DFT results

* orthorhombic Ga₂MoO₁₀Se₂ (space group Pnma, No. 62): r2SCAN unit cell volume 799.8 Å³, number of formula units Z 4
* rhombohedral Ir₄Sb₄SeS₃ (space group R3, No. 146): HSE06 unit cell volume (hexagonal axes) 672.8 Å³, number of formula units Z 3, volume per atom 18.69 Å³
* orthorhombic NiPtSi₂ (space group Pmc2₁, No. 26): PBEsol unit cell volume 106.4 Å³, number of atoms in the cell 8, volume per atom 13.30 Å³
* rhombohedral SnNiF₆ (space group R3̄, No. 148): PBEsol unit cell volume (hexagonal axes, 24 atoms) 313.0 Å³, volume per atom 13.04 Å³
* MgZnO2 (space group P3m1): PET-OMAD-S+D3(BJ) (machine-learned potential) unit cell volume 46.47 Å³, number of formula units Z 1, volume per atom 11.62 Å³
* tetragonal Ga₃InBa (space group I4̄m2, No. 119): HSE06 unit cell volume (10 atoms) 245.0 Å³
* tetragonal Zn₂Hg₂BeSe₅ (space group I4̄m2, No. 119): HSE06 unit cell volume 482.1 Å³, number of formula units Z 2
* monoclinic Li₂TeI₃Br₃ (space group Cm, No. 8): r2SCAN+D3(BJ) unit cell volume (18 atoms) 573.0 Å³
* reidite-type HfSiO₄: PBE unit cell volume (24 atoms) 238.9 Å³
* Li2Mg5In2O9 (space group Cm): r2SCAN+rVV10 unit cell volume 353.5 Å³, number of formula units Z 2
* SrAg2Sn3 (space group P6/mmm): BLYP unit cell volume 177.8 Å³, number of atoms in the cell 6
* hexagonal BiPdHf (space group P6̄2m, No. 189): PET-OMat-S (machine-learned potential) unit cell volume 191.4 Å³, number of formula units Z 3
* orthorhombic VMnO₄ (space group Pnc2, No. 30): r2SCAN unit cell volume (Z = 2) 114.7 Å³, volume per atom 9.560 Å³
* monoclinic NiAgF₄ (space group P2/m, No. 10): r2SCAN+U unit cell volume 78.96 Å³, number of formula units Z 1
* rock salt YN (space group Fm3̄m, No. 225): PBE unit cell volume (Z = 4) 117.4 Å³
* orthorhombic Cs₂S₂ (space group Immm, No. 71): r2SCAN unit cell volume 344.5 Å³, number of formula units Z 2